Simulation summary

LAK predicts that Li3IrO4 (Cmmm) (remark: not the ground state; doubtful: it includes the strain energy of another functional's geometry) has a formation energy of -1.75 eV per atom.